Simulation summary

Task: estimate the r2SCAN+rVV10 result for InSe3 (space group No. 1).
Answer: modulus of rigidity (G) 7.3 GPa, Young's modulus (Y) 19.5 GPa, Poisson's coefficient ν 0.34, density ρ 5.17 g cm⁻³, hydrostatic bulk modulus 18.3 GPa and universal elastic anisotropy (A_U) 9.6

Q: What does r²SCAN give for Co2La2SiC (space group No. 71)?
A: The modulus of rigidity (G) is 33.9 GPa, the Young's modulus (Y) is 91.3 GPa, the Poisson's coefficient ν is 0.35, the density ρ is 6.56 g cm⁻³, the hydrostatic bulk modulus is 95.8 GPa and the universal elastic anisotropy (A_U) is 2.3.

Task: estimate the r²SCAN result for SnSrBa (space group No. 216).
Answer: modulus of rigidity (G) 13.2 GPa, Young's modulus (Y) 33.5 GPa, Poisson's coefficient ν 0.27, density ρ 4.09 g cm⁻³, hydrostatic bulk modulus 23.9 GPa and universal elastic anisotropy (A_U) 0.44

Task: estimate the r²SCAN result for AlScY2O6 (space group No. 14).
Answer: modulus of rigidity (G) 105 GPa, Young's modulus (Y) 267 GPa, Poisson's coefficient ν 0.27, density ρ 5.12 g cm⁻³, hydrostatic bulk modulus 196 GPa and universal elastic anisotropy (A_U) 0.17

Task: estimate the r2SCAN+rVV10 result for ordered Mg0.5Cd0.5Se (space group No. 26).
Answer: modulus of rigidity (G) 15.2 GPa, Young's modulus (Y) 41.7 GPa, Poisson's coefficient ν 0.37, density ρ 4.50 g cm⁻³, hydrostatic bulk modulus 52.0 GPa and universal elastic anisotropy (A_U) 0.16

Q: What does r2SCAN+rVV10 give for ordered Ga0.8Al0.2As (space group No. 160)?
A: The modulus of rigidity (G) is 47 GPa and the Young's modulus (Y) is 117 GPa.

Q: What does r2SCAN+U give for AlMnO4 (space group No. 109)?
A: The modulus of rigidity (G) is 108 GPa, the Young's modulus (Y) is 278 GPa, the Poisson's coefficient ν is 0.29, the density ρ is 4.42 g cm⁻³, the hydrostatic bulk modulus is 221 GPa and the universal elastic anisotropy (A_U) is 1.7.

Q: What does r²SCAN give for Co5AuS8 (space group F-43m)?
A: The modulus of rigidity (G) is 48.4 GPa, the Young's modulus (Y) is 128 GPa, the Poisson's coefficient ν is 0.32, the density ρ is 5.69 g cm⁻³, the hydrostatic bulk modulus is 116 GPa and the universal elastic anisotropy (A_U) is 0.00.

Task: estimate the r²SCAN result for PtIr2Mg3YLa2 (space group No. 38).
Answer: modulus of rigidity (G) 33.1 GPa, Young's modulus (Y) 88.1 GPa, Poisson's coefficient ν 0.33, density ρ 8.54 g cm⁻³, hydrostatic bulk modulus 85.5 GPa and universal elastic anisotropy (A_U) 0.29

Q: What does r²SCAN give for Zn2Pt2NiTi2Mg (space group No. 115)?
A: The modulus of rigidity (G) is 50.5 GPa, the Young's modulus (Y) is 137 GPa, the Poisson's coefficient ν is 0.35, the density ρ is 10 g cm⁻³, the hydrostatic bulk modulus is 157 GPa and the universal elastic anisotropy (A_U) is 6.5.

Task: estimate the r²SCAN result for Al4RhY (space group No. 63).
Answer: modulus of rigidity (G) 57.5 GPa, Young's modulus (Y) 145 GPa, Poisson's coefficient ν 0.26, density ρ 4.60 g cm⁻³, hydrostatic bulk modulus 99.4 GPa and universal elastic anisotropy (A_U) 0.28

Task: estimate the r²SCAN result for Cu2IrNi (space group No. 12).
Answer: modulus of rigidity (G) 83.6 GPa, Young's modulus (Y) 223 GPa, Poisson's coefficient ν 0.34, density ρ 13.1 g cm⁻³, hydrostatic bulk modulus 226 GPa and universal elastic anisotropy (A_U) 1.4